Computed values

tetragonal tungsten(VI) oxide [No. 129], under +3% shear between [001] and [110] by HSE06 hybrid DFT → calculated E_g 1.76 eV [measured: unstrained WO3 (P21/c): band gap 2.6 eV]
BaY(PO4)2 [No. 12] by r2SCAN and HSE06 → static dielectric constant κ 10.0
Nd2RhSi3 [No. 191] by r2SCAN meta-GGA → 450 nm reflectance 42 %, 550 nm reflectance 46 %, 633 nm reflectance 49 %, 650 nm reflectance 49 %
CdZnCo2F8 [No. 65] by HSE06 hybrid DFT → magnitude of the largest Co magnetic moment within atomic spheres 2.65 μB
Ba2AgGeSi2 [No. 69] by r2SCAN meta-GGA → ρλ product along the least favorable axis 218 ×10⁻¹⁶ Ω m²
KNaSnS3 [No. 63] by r2SCAN+rVV10 → calculated minimum direct energy gap 1.32 eV, calculated E_gap with SO coupling 1.28 eV
NbAu [P4/mmm] by BEEF-vdW → lowest ω_opt(Γ) (< 0 if imaginary) 124.6 cm^-1
Zr5V [No. 12] by MACE-MPA-0 (machine-learned potential) → lowest ω_opt(Γ) (< 0 if imaginary) 40.23 cm^-1
CaSn4Se6 [No. 1] by r2SCAN+rVV10 → closest Sn–Se contact distance 2.48 Å, closest Ca–Se contact distance 2.94 Å
cesium neodymium tetraphosphate [No. 4] by r2SCAN shifted to the HSE06 gap → static index of refraction (electronic only) 1.57, high-frequency dielectric constant ε_∞ 2.45, real part of the complex refractive index at 589 nm 1.58, static electronic birefringence 0.009, birefringence value (Δn) at λ = 589 nm 0.009, Abbe number 75
wurtzite-stannite copper cadmium germanium sulfide, Al substituting for Ge (Al_Ge), in the growth environment that most promotes this defect by r2SCAN with HSE06 band edges → defect formation energy of the 0 charge state for E_F at the valence band edge 1.02 eV, defect formation energy of the -1 charge state for E_F at the valence band edge 1.11 eV
AgMgInF6 [No. 102] by r2SCAN meta-GGA → energy separation between the two highest valence bands 0.00 eV
V3Mn4Ga [No. 229], double counting: fixed, kelvin: 600 by PBEsol+DMFT at 600 K with a fixed double counting, paramagnetic → E_g (DMFT, paramagnetic) 0.0 eV, DMFT quasiparticle mass enhancement m*/m_b 2.00, γ per formula unit (DMFT) 63.9 mJ/(mol K²), maximum persistent local moment μ_loc (one Cartesian component, paramagnetic DMFT) 0.90 μB, largest instantaneous local magnetic moment along one axis from DMFT 2.22 μB
Rb2Sn2O3 [R-3m], electrons by r2SCAN+SOC → maximum PF/τ at 300 K with a Seebeck coefficient of at least 100 μV/K in magnitude 2.6 ×10¹⁰ W/(m K² s), maximum PF/τ at 600 K with a Seebeck coefficient of at least 100 μV/K in magnitude 14 ×10¹⁰ W/(m K² s), maximum PF/τ at 900 K with a Seebeck coefficient of at least 100 μV/K in magnitude 30 ×10¹⁰ W/(m K² s)
CaZn3(CO3)4 [No. 155], holes by HSE06+SOC → thermopower at 900 K for a doping level of 1e+18 cm⁻³ 804 μV/K, thermopower at 900 K for a doping level of 1e+19 cm⁻³ 606 μV/K, thermopower at 900 K for a doping level of 1e+20 cm⁻³ 408 μV/K, thermopower at 900 K for a doping level of 1e+21 cm⁻³ 212 μV/K
Y8P3Se4S [No. 166] by r2SCAN meta-GGA → real permittivity ε′ at 633 nm -0.76, dielectric loss factor ε″ at 633 nm wavelength 2.5
MnFe2F6 [No. 136], 300 K by r2SCAN+U → phonon thermal conductivity (κ_ph) 6.9 W/(m K), lattice thermal conductivity κ_l in the absence of isotopic disorder 6.9 W/(m K), κ_lat (grain size 100 nm) 5.4 W/(m K), lattice thermal diffusivity α_L 2.4 mm²/s, volumetric heat capacity at constant volume 2.87 MJ/(m³ K), heat-capacity-weighted phonon–phonon linewidth in per cent of frequency 3.1
thorium disulfide [No. 164] by r2SCAN+rVV10 → enthalpy of formation -2.12 eV atom⁻¹ [measured: ThS2 (Pnma): formation enthalpy -626.3 kJ/mol (298 K)]
Y6Fe2Ga [No. 71] by r2SCAN meta-GGA → bulk modulus B 54 GPa
C9H9ClN4O [No. 2] by r2SCAN+rVV10 → closest H–N contact distance 1.02 Å, closest C–H contact distance 1.08 Å, closest C–O contact distance 1.23 Å, closest C–N contact distance 1.30 Å, first-neighbor distance r(C–C) 1.39 Å, closest C–Cl contact distance 1.74 Å
indium phosphide, Se–C complex (Se_P–C_P) by HSE06 hybrid DFT (remark: shallow levels aren't counted) → only stable defect charge 0 e
SrCaF4 [No. 141] by r2SCAN meta-GGA → largest ω_LO among the polar modes 431 cm^-1
Nb6PdPt [No. 200] by r2SCAN meta-GGA → D(E_F) with spin-orbit interaction 1.04 per eV per atom
SrNb6O16 [No. 38], electron carriers by HSE06+SOC → thermopower at 600 K for a doping level of 1e+18 cm⁻³ -648 μV/K, thermopower at 600 K for a doping level of 1e+19 cm⁻³ -450 μV/K, thermopower at 600 K for a doping level of 1e+20 cm⁻³ -256 μV/K, thermopower at 600 K for a doping level of 1e+21 cm⁻³ -79 μV/K